Computed values

Boltzmann equation in r2SCAN gives ZnBeO2 [I-42d] (temperature: 300) a BTE-calculated mean phonon thermal conductivity κph at room temperature using the r²SCAN functional of 26.65 W m-1 K-1, a lattice thermal conductivity along the least conductive direction at room temperature (r2SCAN) of 23.5 W m-1 K-1, an anisotropy factor κ_lat(max)/κ_lat(min) at room temperature from the BTE with the r2SCAN meta-GGA of 1.20, a mean relative phonon linewidth at room temperature (BTE, r2SCAN) of 0.89 % and a coherence fraction κC/(κP + κC) at room temperature from r2SCAN BTE calculations of 1.14 %.